Calculated properties

compound & symmetry & functional & r2SCAN electron-phonon resistivity at 300 K in the lowest-resistivity direction [uOhm cm] \\
\hline
Y$_{6}$MgNi$_{2}$ & Immm, no. 71 & DFT-r2SCAN & 279.64 \\